Calculations on orthorhombic ScB2O4F [No. 38] with DFT-r2SCAN yield a total spin moment of 0.00 μB per formula unit. Calculations on trigonal BeMgS2 [No. 156] with r2SCANh yield a total magnetic moment of 0.00 μB per formula unit. With r2SCAN+U, we obtain for orthorhombic Co2KF6 [No. 74] a net moment m per formula unit of 1.00 μ_B. With DFT-r2SCAN, we obtain for orthorhombic VZrB4 [No. 55] a magnetic moment of 0.00 μB/formula unit. With r2SCANh, we obtain for monoclinic Li3Bi2B3O9 [No. 14] a magnetic moment per formula unit of 0.00 μB. With optB88-vdW, we obtain for rhombohedral BaTl2Te2 [No. 166] a magnetic moment per formula unit of 0.00 μB. Calculations on tetragonal CuAs2O4 [No. 135] with rev-vdW-DF2 yield a magnetic moment of 1.00 μB/formula unit. With DFT-PBEsol, we obtain for trigonal Co2MgCd3O6 [No. 157] (remark: not the ground state) a magnetic moment per formula unit of 6.15 μB. With DFT-PBEsol, we obtain for Ru7Ge3Si [P-6m2] (remark: another spin order may be lower) a total magnetic moment of 1.31 μB per formula unit. With DFT-PBEsol, we obtain for cubic AlCuCoIr [No. 216] (remark: another spin order may be lower) a total magnetic moment of 1.02 μB per formula unit. With r2SCAN+rVV10, we obtain for tetragonal Mg5Ag4Na6Si5O20 [No. 82] a total magnetic moment of 0.00 μB per formula unit. Calculations on tetragonal Ir2FeMn [No. 119] with DFT-r2SCAN (remark: another spin order may be lower) yield a total spin moment per formula unit of 6.02 μB. With DFT-PBE, we obtain for hexagonal PbCuY [No. 186] a total magnetic moment of 0.00 μB per formula unit. With DFT-r2SCAN, we obtain for tetragonal AlCo2Nd2 [No. 127] (remark: 4f moments left out) a magnetic moment of 0.00 μB/formula unit. Calculations on orthorhombic GaCo2Gd6 [No. 71] with DFT-r2SCAN yield a total magnetic moment of 0.00 μB per formula unit. Calculations on C15 V2Hf [No. 227] with DFT-PBEsol yield a magnetic moment of 0.00 μB per formula unit.